Computed values

According to DFT-r2SCAN, Ba<sub>4</sub>CaGe (#129) has a density of 3.71 g/cm³ and an atomisation energy per atom of 2.69 eV per atom.